{"compound": "Co6Cu2AgAl6", "space_group": "Fmmm, orthorhombic", "method": "DFT-PBEsol", "volume of the unit cell [Å³]": 736.1, "number of atoms in the cell": 60}
{"compound": "MnFe3Co3Pt", "space_group": "Pmm2", "method": "DFT-PBEsol", "volume of the unit cell [Å³]": 92.87, "number of atoms in the cell": 8}